Calculated properties

anti-ThCr2Si2-type BiLa2O2, +2.25% shear strain between [001] and [100] by hybrid DFT (HSE06) → lowest optical phonon at the zone centre (negative if imaginary) 55.81 cm⁻¹
In3Pd4Sc [I4/mmm] by DFT (r2SCAN) → states at the Fermi level per eV per atom of its element (Sc 3d) 0.58, states at the Fermi level per eV per atom of its element (Pd 4d) 0.18, states at the Fermi level per eV per atom of its element (In 5s) 0.060, states at the Fermi level per eV per atom of its element (In 5p) 0.30
PdIrVO6 [P-31c] by DFT (r2SCAN) → electron mass (in the ab plane) 1.5 m_e, electron mass (along c) 0.41 m_e
FeCo7 [P4/mmm] by DFT (r2SCAN) → elastic constant (C11) 383 GPa, elastic constant (C12) 74.4 GPa, elastic constant (C13) 172 GPa, elastic constant (C33) 263 GPa, elastic constant (C44) 155 GPa, elastic constant (C66) 31.8 GPa